According to DFT-PBE, Rh3Mn5Y2 [Cmc21] has a volume of the conventional unit cell of 679.6 Å³ and a number of formula units Z of 4.